Ag2Nb2(P2O7)3 [P63/m] was studied in DFT-r2SCAN, where its CBM effective mass equals 2.40 m_e.
Within DFT-PBEsol, Ag$_2$B$_2$S$_3$Se [C2, No. 5] is found to have a CBM effective mass of 0.36 m_e.
Within rVV10, C$_{14}$H$_{22}$CuN$_4$ [P$\bar{1}$, No. 2] (at 0.5 gigapascals) (remark: doubtful: the cell isn't fully relaxed) is found to have a CBM effective mass of 4.45 m_e.
Within PBEsol+D3, C$_6$H$_6$N$_2$O$_2$ [Pna2$_1$, No. 33] (at 2 gigapascals) is found to have a CBM effective mass of 2.46 m_e.